Calculated properties

r²SCAN+rVV10 predicts that orthorhombic Ba2YAlS5 (Cmc2_1, orthorhombic) (calculated at 600 K) has a grain-interior phonon thermal conductivity parallel to a at 100 nm grain size of 2.0 W m-1 K-1, a lattice thermal conductivity along the b axis within a single 100 nm grain of 0.58 W m-1 K-1 and a c-axis lattice thermal conductivity of a single 100 nm grain of 0.82 W m-1 K-1.